According to DFT-r2SCAN, CdMnSe2 (No. 8) has a volume of the conventional unit cell (Z = 2) of 216.1 Å³.
According to PET-OMAD-S (machine-learned potential), Cu3CaYS4 (P-43m) has a volume of the conventional unit cell (9 atoms) of 193.8 Å³.
At the DFT-PBEsol level, LiVS3 (No. 1) (remark: doubtful: it relaxed to a cell whose proportions differ from the given one's by over 8%) shows a volume of the conventional unit cell (5 atoms) of 105.7 Å³.
At the DFT (LDA) level, CaMgLa4Zn6 (I4/mmm) shows a volume of the conventional unit cell (24 atoms) of 538.0 Å³ and a volume per atom of 22.42 Å³.
According to r2SCAN+rVV10, CrSbF6 (R-3) has a volume of the conventional unit cell (hexagonal axes, Z = 3) of 326.1 Å³.
According to r2SCAN+rVV10, RbSn3As3 (No. 62) has a volume of the conventional unit cell of 838.6 Å³ and a number of atoms in the cell of 28.
According to SevenNet-l3i5 (machine-learned potential), SnCd3STe3 (P3m1) has a volume of the conventional unit cell (Z = 1) of 284.3 Å³.
At the DFT-r2SCAN level, HfSn2PtS8 (No. 12) shows a volume of the conventional unit cell of 546.8 Å³ and a number of formula units Z of 2.
According to DFT-PBEsol, K3Ag(CN)3 (P-1) has a volume of the conventional unit cell (20 atoms) of 535.2 Å³.
At the DFT-r2SCAN level, La2CuInSe5 (Cmc21) shows a volume of the conventional unit cell (36 atoms) of 879.8 Å³ and a volume per atom of 24.44 Å³.
According to PET-MAD-S 1.6 (machine-learned potential), ScAgCuIn (No. 216) has a volume of the conventional unit cell (16 atoms) of 283.6 Å³.
At the MACE-MPA-0+D3(BJ) (machine-learned potential) level, Rb2ThPbS4 (No. 10) shows a volume of the conventional unit cell of 237.9 Å³ and a number of formula units Z of 1.
At the r2SCAN+U level, In3VO6 (No. 73) shows a volume of the conventional unit cell of 995.2 Å³ and a number of formula units Z of 8.
At the DFT-PBEsol level, Sc3GeN (P4/mbm) shows a volume of the conventional unit cell of 160.7 Å³ and a number of atoms in the cell of 10.
At the r2SCANh level, Mg3(BO3)2 (Pnnm) shows a volume of the conventional unit cell (22 atoms) of 202.4 Å³.
According to DFT-r2SCAN, Lu2Fe2Ga (No. 71) has a volume of the conventional unit cell (10 atoms) of 183.0 Å³ and a volume per atom of 18.30 Å³.
According to DFT-r2SCAN, Y3ZnN (No. 221) has a volume of the conventional unit cell (Z = 1) of 108.1 Å³ and a volume per atom of 21.63 Å³.
At the PET-OMat-S (machine-learned potential) level, MgAg2TiSe4 (No. 82) shows a volume of the conventional unit cell (Z = 2) of 426.9 Å³ and a volume per atom of 26.68 Å³.
According to DFT-r2SCAN, 9R-BaGeO3 (R-3m) has a volume of the conventional unit cell (hexagonal axes) of 588.9 Å³ and a number of atoms in the cell of 45.
At the DFT-r2SCAN level, Ba2Zr2O5 (No. 123) shows a volume of the conventional unit cell of 147.1 Å³ and a number of atoms in the cell of 9.
At the DFT-r2SCAN level, KCd2Zn2P3 (No. 166) shows a volume of the conventional unit cell (hexagonal axes, Z = 3) of 539.0 Å³.
At the DFT (LDA) level, beta-quartz GeO2 shows a volume of the conventional unit cell of 146.6 Å³ and a number of atoms in the cell of 9.
At the r2SCAN+U level, Li2Cr3WO8 (Cc) shows a volume of the conventional unit cell of 562.2 Å³ and a number of formula units Z of 4.
At the DFT-PBEsol level, CdHgSSe (P3m1) shows a volume of the conventional unit cell (4 atoms) of 107.2 Å³ and a volume per atom of 26.80 Å³.